Simulation summary

compound, symmetry, method, total magnetic moment per formula unit [μB]
AlZnCuSc, No. 216, r2SCAN meta-GGA, 0.00